compound  space group  theory  mean distance from Nb to its 6 nearest neighbours [Å]
Nb2Sn3S7Se3  Cm  r2SCAN+D3(BJ)  2.523